- NaPt2Si2 (I4/mmm): LDA unit cell volume (Z = 2) 169.8 Å³, volume per atom 16.98 Å³
- SnSi4 (R3m): PET-OMat-S (machine-learned potential) unit cell volume (hexagonal axes) 695.0 Å³, number of formula units Z 6, volume per atom 23.17 Å³
- ordered Ga0.5In0.5Sb (P3m1): PBE unit cell volume 133.0 Å³, number of atoms in the cell 4
- TiRhCoAl (P4mm): PBEsol unit cell volume 51.84 Å³, number of atoms in the cell 4, volume per atom 12.96 Å³
- AlCrO3 (R3c): PBE+U unit cell volume (hexagonal axes) 284.5 Å³, number of formula units Z 6, volume per atom 9.483 Å³
- Ba2IrZnS6 (Fm-3m): r²SCAN unit cell volume 893.5 Å³, number of atoms in the cell 40, volume per atom 22.34 Å³
- PdCo2Ni (P4/mmm): PBEsol unit cell volume (4 atoms) 46.19 Å³
- elpasolite Cs2NaLuCl6: r2SCAN+rVV10 unit cell volume 1174 Å³, number of formula units Z 4
- TlScS2 (P63/mmc): r2SCAN+rVV10 unit cell volume 182.4 Å³, number of atoms in the cell 8
- CrIr2Zn (P4/mmm): SOGGA unit cell volume (4 atoms) 52.15 Å³
- La24Ga7TiO48 (Cm): r2SCANh unit cell volume 2523 Å³, number of atoms in the cell 160
- Na3As (P63/mmc): LDA unit cell volume 185.5 Å³, number of formula units Z 2, volume per atom 23.19 Å³